| Compound | Symmetry | Theory | Result |
|---|---|---|---|
| Y2RhSi | Amm2 | r2SCAN | plasma energy 2.91 eV; Fermi velocity v_F (rms) 3.56 ×10⁵ m/s; λ × ρ_0 22.5 ×10⁻¹⁶ Ω m²; minimum plasma energy ħω_p 2.09 eV; ω_p,max 3.39 eV; resistivity–mean free path product along the best axis 18.5 ×10⁻¹⁶ Ω m² |
| RuLa2CaO6 | P21/c, monoclinic | r2SCAN | elastic stiffness constant C44 56.7 GPa; elastic stiffness constant C55 48.0 GPa; elastic stiffness constant C66 59.7 GPa; elastic stiffness constant C15 3.3 GPa; elastic stiffness constant C25 -7.6 GPa; elastic stiffness constant C35 -3.1 GPa |